Compound; Space group; Theory; Centre of the most intense infrared absorption band [cm⁻¹]; Integrated IR intensity (strongest peak) [km/mol]; Total infrared absorption intensity [km/mol]; ωLO,max [cm⁻¹]
NiAs-type MgSe; P63/mmc; r2SCAN; 206; 576; 879; 321
Na3 Np1 O4; No. 69; r2SCAN and HSE06; 587; 1150; 4831; 733
ZnScRhO4; Imma; r2SCAN; 500; 851; 4718; 660
copper(I) tetraiodomercurate(II) (Cu2HgI4); No. 111; r2SCAN+rVV10 and r2SCAN; 118; 173; 380; 144
defect chalcopyrite CdGa2S4; I-4; r2SCAN; 318; 1071; 2179; 390
Mg3(BO3)2; Pnnm; r2SCAN; 1281; 1888; 7649; 1421
As4 Ca3 In2; No. 58; r2SCAN+rVV10 and r2SCAN; 192; 611; 3114; 260
Al1 Ga1 Te3; No. 9; r2SCAN+rVV10 and r2SCAN; 350; 232; 1181; 363
Bi2 I1 O4 Y1; No. 123; r2SCAN; 266; 4821; 7799; 527
Th(TeO3)2; P21/c; r2SCAN; 608; 1382; 7780; 802
Ba3 Ca1 Se4; No. 65; r2SCAN+rVV10 and r2SCAN; 119; 272; 1770; 204
cuprous aluminum tetrachloride (CuAlCl4); No. 33; r2SCAN+rVV10 and r2SCAN; 477; 265; 1072; 522
O14 Rb3 V5; No. 157; r2SCAN; 657; 8654; 31057; 1055
potassium triniobate (KNb3O8); No. 63; r2SCAN; 507; 4645; 15788; 1000
Cs3Er2Br9; R-3c; r2SCAN+rVV10 and r2SCAN; 189; 334; 1013; 210
Ag2 O6 Te1 Ti1; No. 146; r2SCAN; 483; 2222; 8244; 688
Pb1 Sn1 Te2; No. 166; r2SCAN+rVV10 and r2SCAN; 16; 2448; 3675; 126
zinc silicate-III; No. 62; r2SCAN; 895; 777; 3950; 1031
indium(I) chloride (InCl); No. 63; r2SCAN+rVV10 and r2SCAN; 105; 231; 581; 205
Cl3 Cs1 Pd1; No. 72; r2SCAN+rVV10 and r2SCAN; 329; 101; 306; 349
Gd6 Mo1 O12; No. 148; r2SCAN and HSE06; 312; 6510; 21862; 682
YScO3; P63cm; r2SCAN; 306; 1239; 4813; 714